With derived from the RPA on formation and cohesion (on r2SCAN's orbitals), we obtain for boron oxide-I a RPA formation energy per O atom of -4.30 eV.